Calculated properties

- Rh4GeB (001) surface (Pnma): r2SCAN adsorption energy of whole H2O in r2SCAN -0.63 eV